Simulation summary

| Crystal | Space group | Theory | E_coh (SOC) [eV atom⁻¹] |
|---|---|---|---|
| C6H8Cl2N2Pt | P2/c, no. 13 | r²SCAN+rVV10 | 4.58 |
| TaNbO5 | Pnma | r2SCAN meta-GGA | 6.91 |
| Ta2NbO7F | Cmmm | r2SCAN meta-GGA | 6.91 |
| Na4IrO4 | I4/m, no. 87 | r2SCAN meta-GGA | 3.89 |
| ZnTiWO6 | P-31c, no. 163 | r2SCAN meta-GGA | 5.86 |
| yttrium tantalate | Cmc21, no. 36 | r2SCAN meta-GGA | 7.30 |
| Li6HfZr2N6 | P-31m | r2SCAN meta-GGA | 5.02 |
| CuZnIrO4 | Imma | r2SCAN meta-GGA | 4.33 |
| K2Pt(SH)6 | P-3, no. 147 | r²SCAN+rVV10 | 3.17 |